DFT results

1. HfSn3O8 (Cm): DFT (PBEsol) volume of the unit cell 341.0 Å³, number of atoms in the cell 24
2. fluorite calcium fluoride: PET-OMat-S (machine-learned potential) volume of the unit cell (12 atoms) 167.9 Å³
3. NaTlTcF6 (P-31c): DFT (r2SCAN) volume of the unit cell (18 atoms) 328.0 Å³, volume per atom 18.22 Å³
4. In5PBiSb3 (R3m): PET-MAD-S 1.6 (machine-learned potential) volume of the unit cell (hexagonal axes, 30 atoms) 1009 Å³, volume per atom 33.63 Å³
5. Ba4BiSb (Cmcm): DFT (PBE) volume of the unit cell (24 atoms) 1092 Å³
6. YTaO4 (P-4m2): DFT (PBEsol) volume of the unit cell 67.47 Å³, number of atoms in the cell 6
7. W2TaMo3 (P2/m): DFT (PBEsol) volume of the unit cell (Z = 1) 94.69 Å³
8. CuIrS2 (P2_1/m): DFT (PBEsol) volume of the unit cell (8 atoms) 143.1 Å³, volume per atom 17.89 Å³
9. LaRu2GeSi (I4mm): DFT (r2SCAN) volume of the unit cell 183.2 Å³, number of atoms in the cell 10
10. zirconium diphosphide (Pnma): MACE-MPA-0 (machine-learned potential) volume of the unit cell (12 atoms) 194.7 Å³, volume per atom 16.23 Å³
11. LaHfRh2 (P4/mmm): HISS volume of the unit cell (Z = 1) 78.84 Å³
12. ScAg3Hg2 (C2/m): DFT (r2SCAN) volume of the unit cell (Z = 2) 230.5 Å³